First-principles data

We ran r2SCAN meta-GGA on PuSnO (P4/nmm) and found that its energy above hull (E_hull) is 0.0 meV/atom, its E_coh is 5.22 eV atom⁻¹, its mass per unit volume is 9.96 g/cc and its heat of formation with spin-orbit effects included is -2.107 eV atom⁻¹.
We ran r²SCAN+SOC on a tantalum atom occupying a zirconium lattice site (Ta_Zr) (site 3 of 3) in monoclinic HfZr₅P₆ (C2/m) (1 out of 15) (remark: doubtful: it includes the strain energy of another functional's geometry) and found that its ΔE_sub is 2.13 eV.
When monoclinic CaSe₂ (C2/c) is calculated with r²SCAN+rVV10, the C11 is 114 GPa, the C12 is 36.6 GPa, the C13 is 16.3 GPa, the C22 is 62.1 GPa, the C23 is 36.2 GPa and the C33 is 70.2 GPa.
When NaGaUO5 (C2/c) is calculated with r2SCAN meta-GGA, the conduction-band density-of-states effective mass is 47 m0, the effective density of states in the conduction band at 300 K is 8.1e+21 cm⁻³, the energy separation to the next conduction band is 0.00 eV, the mh* is 2.4 m0, the valence band DOS mass is 2.6 m0 and the effective DOS Nv (T = 300 K) is 1.1e+20 cm⁻³.
We ran r²SCAN+rVV10 with HSE06 band edges on P4/nmm LaCuOSe(100) on P-421m BaTe3(100) and found that its valence band offset of the film with respect to the substrate is 0.63 eV and its conduction band offset of the film with respect to the substrate is 1.87 eV.
When K(100) (Im3̄m) on top of YTaO₄(001) (P2/c) is calculated with r²SCAN+rVV10, the closest atomic contact across the interface is 2.66 Å and the interface dipole is -1.12 eV.
We ran r²SCAN with HSE06 band edges on the hydrogen interstitial (Hᵢ) in tetragonal AgCd₂AlO₄ (I4̄2m) (in equilibrium with the host's decomposition products) and found that its formation energy ΔEf with the Fermi level at the center of the bandgap is 0.15 eV.
When orthorhombic Nb₂AlSiGe (Imm2) is calculated with HSE06 hybrid DFT, the compression modulus is 159 GPa.
When orthorhombic Ca₂YAg₃ (Cmmm) is calculated with r2SCAN meta-GGA, the bare Drude plasma energy is 4.93 eV, the smallest eigenvalue of the unscreened plasma frequency tensor is 4.00 eV, the lowest volume plasmon energy Ep is 7.25 eV, the −ε′/ε″ (633 nm) is 0.38, the total solar absorptance of an opaque surface is 32 % and the visible light transmission (VLT) through a 10 nm film is 50 %.
We ran SCAN+rVV10 on monoclinic GaSbO₄ (P2/c) and found that its ΔHf is -1.87 eV atom⁻¹.
We ran r²SCAN+rVV10 on orthorhombic HoTeI (Pmmn) and found that its shortest Ho–I bond length is 3.01 Å and its shortest Ho–Te bond length is 3.03 Å.
When P63/mmc WS2(0001) on I-42d MgGeAs2(110) is calculated with r²SCAN+rVV10, the work of separation per unit area is 0.24 J/m2, the closest atomic contact across the interface is 3.00 Å and the interface dipole is -0.06 eV.
When monoclinic AgBO₂ (Cc) is calculated with r²SCAN with HSE06 band edges, the p-type limit of EF − EV is -0.33 eV and the EC − EF at the n-type dopability limit is 1.34 eV.
We ran r²SCAN+rVV10 on monoclinic C₈H₁₃Br₂NO₄ (P2₁) and found that its number of 2p electrons per carbon atom in filled states is 2.8, its DOS-weighted average of E − E_VBM over occupied C 2p states is -4.66 eV, its number of 1s electrons per hydrogen atom in filled states is 0.7, its DOS-weighted average of E − E_VBM over occupied H 1s states is -4.94 eV, its number of 2p electrons per oxygen atom in filled states is 4.4 and its DOS-weighted average of E − E_VBM over occupied O 2p states is -3.24 eV.
When monoclinic Zr₂NiPdSn₂ (Pm) is calculated with r2SCAN meta-GGA, the number of 4d electrons per zirconium atom in filled states is 3.0, the DOS-weighted average of E − E_VBM over occupied Zr 4d states is -2.05 eV, the number of 3d electrons per nickel atom in filled states is 8.8, the DOS-weighted average of E − E_VBM over occupied Ni 3d states is -2.13 eV, the number of 4d electrons per palladium atom in filled states is 9.2 and the DOS-weighted average of E − E_VBM over occupied Pd 4d states is -3.90 eV.
When monoclinic Ca₃V₅O₁₂ (C2/c) is calculated with HSE06 hybrid DFT, the max. abs. magnetic moment per V atom (within atomic spheres) is 1.55 μB.
When monoclinic C₈H₁₆N₆NiO₄ (P2₁/c) is calculated with r²SCAN+rVV10, the ΔHf is -0.33 eV atom⁻¹.
When tetragonal Ni₂AgIn (P4/mmm) is calculated with r2SCAN meta-GGA (remark: without LO-TO splitting), the maximum zone-center phonon frequency (no LO-TO splitting) is 226 cm^-1.
We ran r²SCAN+rVV10 on monoclinic Y₄GaTeSe₂ (P2/m) and found that its reflectivity for light of wavelength 450 nm is 28 %, its reflectivity for light of wavelength 550 nm is 33 %, its reflectivity for light of wavelength 633 nm is 38 % and its reflectivity for light of wavelength 650 nm is 38 %.
When tetragonal HfTi₂InN (P4/mmm) is calculated with r2SCAN meta-GGA, the number of 5p electrons per indium atom in filled states is 2.6, the centre of gravity of the occupied In 5p states with respect to the Fermi energy is -2.83 eV, the number of 2p electrons per nitrogen atom in filled states is 4.1 and the centre of gravity of the occupied N 2p states with respect to the Fermi energy is -5.49 eV.
When HfTi2V (P4/mmm) is calculated with r²SCAN + SOC, the hafnium orbital moment m_orb for S ∥ c is -0.004 μB, the vanadium orbital moment m_orb for S ∥ c is -0.026 μB and the μ_orb of V (spins ∥ a) is -0.018 μB.
We ran r2SCAN meta-GGA on tetragonal Sr₂PdAu₃Al₄ (P4̄m2) and found that its λ is 0.48, its percentage of the electron-phonon coupling constant λ from the three lowest branches is 34 %, its Tc is 0.54 K, its Tc (anisotropic) is 0.57 K, its critical temperature Tc estimated with McMillan's equation is 0.69 K and its Tc^AD is 0.71 K.
When SrC₂-II (C2/c) is calculated with r2SCAN meta-GGA, the mean on-site interatomic force constant (IFC) for Sr is 88 N/m and the mean on-site interatomic force constant (IFC) for C is 467 N/m.
We ran PBEsol + SOC on trigonal Pt₂Al₃ (P3̄m1) and found that its unscreened plasma frequency is 5.2 eV, its r.m.s. band velocity at the Fermi level is 0.96 ×10⁶ m/s, its logarithmic average phonon frequency ω_log is 20 meV, its ħω̄_2 is 27 meV, its λ⟨ω²⟩ is 130 meV² and its energy below which phonons contribute 50% of the EPC constant λ is 18 meV.